Calculated properties

With r²SCAN+rVV10, we obtain for CdI2-type magnesium iodide a calculated density of 4.49 g cm⁻³, an E_compound − E_competing phases of -654 meV per atom and an energy of cohesion of 2.80 eV/atom. In experiments on it, the density is 4.43 g/cm³ (hexagonal) and the cohesive energy is 2.52 eV per atom (heats of formation).